Simulation summary

crystal, space group, functional, remark, result
CuTaSe3, Amm2, DFT (PBEsol), -, conventional cell volume (Z = 2) 199.5 Å³; volume per atom 19.95 Å³
Co3Si, I4/mcm, r2SCAN meta-GGA, doubtful, conventional cell volume 168.0 Å³; number of formula units Z 4
CoIr3, Pmmm, r2SCAN meta-GGA, -, conventional cell volume (4 atoms) 53.96 Å³
AlV, P-6m2, PET-OMat-S (machine-learned potential), -, conventional cell volume (Z = 1) 29.20 Å³
Na11La3H8O6, Cmmm, HSE06 hybrid DFT, -, conventional cell volume (Z = 2) 826.0 Å³
AlGaO3, R3m, HSE06 hybrid DFT, -, "conventional cell volume (hexagonal axes, Z = 3) 142.2 Å³; volume per atom 9.480 Å³"
Sr2AuSb, Fm-3m, PET-OMAD-S (machine-learned potential), -, conventional cell volume 466.2 Å³; number of formula units Z 4
NaSn2Sb2, R-3m, r²SCAN+rVV10, -, "conventional cell volume (hexagonal axes, Z = 3) 454.8 Å³; volume per atom 30.32 Å³"
CsMoNaS4, P21/m, r²SCAN+rVV10, -, conventional cell volume 396.1 Å³; number of atoms in the cell 14
MgP2, Pna21, r2SCAN meta-GGA, -, conventional cell volume (12 atoms) 276.4 Å³
Mg2HfZrNi4, Cmmm, r2SCAN meta-GGA, -, conventional cell volume 238.0 Å³; number of formula units Z 2
CdGa2Te4, P-421m, r2SCAN meta-GGA, -, conventional cell volume 456.1 Å³; number of atoms in the cell 14
Ge3LaSc2, C2/c, r2SCAN meta-GGA, -, conventional cell volume 1101 Å³; number of formula units Z 8
MoAs2, C2/m, PET-OMAD-S (machine-learned potential), -, conventional cell volume (Z = 4) 198.5 Å³
Ba2Sb, I4/mmm, r²SCAN+rVV10, -, conventional cell volume (Z = 4) 511.1 Å³
CdZnO2, P3m1, DFT (PBEsol), -, conventional cell volume 55.48 Å³; number of formula units Z 1; volume per atom 13.87 Å³
CdS4Zn3, Amm2, DFT (PBEsol), -, conventional cell volume (16 atoms) 345.1 Å³
Y2Ru3Ag, R-3m, BEEF-vdW, -, "conventional cell volume (hexagonal axes, Z = 3) 338.8 Å³; volume per atom 18.82 Å³"
In2Pb5, R-3m, DFT (PBEsol), -, "conventional cell volume (hexagonal axes, Z = 3) 607.9 Å³"
MgLaYAg, P4mm, SevenNet-0 (machine-learned potential), -, conventional cell volume (Z = 1) 110.8 Å³
Ge5Mn12, I4/m, r2SCAN meta-GGA, -, conventional cell volume 532.4 Å³; number of atoms in the cell 34; volume per atom 15.66 Å³
C3Hf2Zr, P-3m1, PET-OMat-S (machine-learned potential), -, conventional cell volume 76.21 Å³; number of atoms in the cell 6
europium dichloride, Pnma, r2SCAN meta-GGA, -, conventional cell volume (12 atoms) 302.3 Å³
CsEuMgS3, Cmcm, r²SCAN+rVV10, -, conventional cell volume 697.9 Å³; number of atoms in the cell 24; volume per atom 29.08 Å³